Computed values

InGeTe in P3m1 by r2SCAN+rVV10, harmonic, at constant volume -> harmonic heat capacity C<sub>V</sub> at 298 K (r2SCAN) 73.8 J/(mol K)
AgAu<sub>2</sub>GeS<sub>4</sub> in I222 by r2SCAN+rVV10 -> energy above hull (E<sub>hull</sub>) 99 meV atom⁻¹, atomization energy per atom 3.52 eV per atom, DOS(E<sub>F</sub>) 0.68 per eV per atom, bare linear specific-heat coefficient γ<sub>b</sub> 12.88 mJ/(mol K²), mass per unit volume 6.81 g/cm^3, energy of formation including the spin-orbit interaction -0.118 eV per atom